DFT results

Sr2Fe2OS2Cl2 [I4/mmm] / r2SCAN+rVV10 / unit cell volume (Z = 2) 342.8 Å³
tetragonal IrLaCaSr$_{2}$ [P4/mmm] / r2SCAN / unit cell volume (Z = 1) 202.6 Å³
Ni3Cu2Ga [Cmmm] / r2SCAN / unit cell volume (12 atoms) 134.3 Å³
tetragonal ordered Hf$_{0.25}$Zr$_{0.25}$Ti$_{1.5}$Mn [I4/mmm] / CHGNet 0.3.0 (machine-learned potential) / unit cell volume (24 atoms) 374.0 Å³
cubic Rh$_{2}$HfMg [Fm-3m] / PBEsol / unit cell volume (16 atoms) 249.9 Å³
CaSc2Te2Se2 [P2/m] / PET-OMat-S+D3(BJ) (machine-learned potential) / unit cell volume 192.4 Å³ / number of formula units Z 1
intermetallic Mn2IrCu [Pmmm] / PBE / unit cell volume (Z = 1) 52.46 Å³
orthorhombic GaPd$_{2}$La [Pnma] / PBEsol / unit cell volume (Z = 4) 307.2 Å³